C$_{6}$H$_{4}$N$_{2}$O$_{5}$ (space group #19) by r²SCAN+rVV10 -> a-axis hole mass m$_{h}$,a 0.64 mₑ
glassy silicon-selenium (43 at.% Si and 57 at.% Se) by r²SCAN with HSE06's shift (remark: a learned potential made the glass; this method failed a lab check: Tauc gap, between like materials) -> calculated optical band gap (Tauc) 2.26 eV
AgZnGaS$_{3}$ (space group #8), Cr-on-Zn substitution by HSE06 -> (+/0) charge transition level above the VBM 0.16 eV, donor ionization energy (+/0) 1.78 eV, acceptor ionization energy (0/-) 1.87 eV, (0/-) charge transition level below the CBM 0.06 eV
Mo3Cr4 (space group I4/mmm) by r2SCAN -> electronic density of states near the Fermi level (within about 0.2 eV) 0.652 states/eV per atom
V$_{2}$MnGa (space group #71) by r2SCAN -> compression modulus 102 GPa
Ba8Bi4O3 (space group I4/mmm) by r²SCAN+rVV10 -> energy width ΔE of the hyperbolic window 0.12 eV, average imaginary part of the interband relative permittivity (800–2500 nm) 4.9
TeO3 (space group Fd-3m) by the study of doping limits (r²SCAN, against HSE06's band edges) -> p-type pinning level E$_{pin}$ − E$_{VBM}$ 0.99 eV, n-type Fermi-level pinning position below the conduction band edge -2.99 eV
FeGeOTe (space group P212121) by HSE06 -> calculated band gap E$_{g}$ 0.18 eV